When tetragonal Ga2AgAsSe2 (I-4m2) is calculated with HSE06 with spin-orbit coupling, the share of Rashba's pattern in the conduction edge's spins in HSE06 is 0.00 %, the share of the conduction edge's spins on one axis in HSE06 is 50 %, the overall share of the conduction edge's spins on one axis in HSE06 is 50 %, the valley splitting of the valence edge in HSE06 is 0.000 meV and the excess of the least direct gap over the band gap with spin-orbit coupling in HSE06 is 0.00 eV.